Simulation summary

La2NiRhGe6 in Amm2; GAM; cell volume V (Z = 2) 391.9 Å³
Cd2HgMgS4 in Pmm2; HSE06; unit-cell volume 198.9 Å³; number of formula units Z 1
lanthanum manganite (LaMnO3) in C2/m; PBEsol (remark: not the ground state); unit cell volume 234.9 Å³; number of atoms in the cell 20; volume per atom 11.74 Å³
Ca3Hf2Te7 in I4/mmm; PBEsol; cell volume (24 atoms) 779.3 Å³; volume per atom 32.47 Å³
Rb2MgZn2Se4 in C2/m; PET-OMat-S (machine-learned potential); volume of the conventional unit cell (Z = 2) 494.6 Å³; volume per atom 27.48 Å³
Au3As in Pm-3m; PBEsol; volume of the unit cell (Z = 1) 114.6 Å³; volume per atom 28.64 Å³
NiAs-type beryllium telluride in P6_3/mmc; GFN1-xTB (tight binding); unit cell volume 71.12 Å³; number of atoms in the cell 4; volume per atom 17.78 Å³
CGeSi10 in Cm; PET-OMat-S (machine-learned potential); conventional cell volume (Z = 2) 450.4 Å³